First-principles data

FePt2Au3 (Cm) was studied in DFT (PBEsol) (remark: another spin order may be lower), where its total spin moment equals 3.49 μB/formula unit.

As2Te2S (No. 166) was studied in r²SCAN+rVV10, where its magnetic moment equals 0.00 μB/formula unit.

CsGeICl2 (No. 8) was studied in r²SCAN+rVV10, where its magnetic moment equals 0.00 μB/formula unit.

Within DFT (r2SCAN), Rb2LiPO4 (No. 36) is found to have a net moment per formula unit of 0.00 μB.

Within hybrid DFT (HSE06), MnNiCl6 (No. 162) (remark: another spin order may be lower) is found to have a net moment per formula unit of 5.00 μB.

Within r²SCAN+U, NaNpVCl6 (No. 163) is found to have a total spin moment of 7.00 μB per formula unit.

Ag3InGa2Te6 (No. 82) was studied in HSE06+D3, where its total magnetic moment equals 0.00 μB per formula unit.

Within DFT (r2SCAN), InGeS3 (No. 162) is found to have a net magnetic moment of 0.00 μB per formula unit.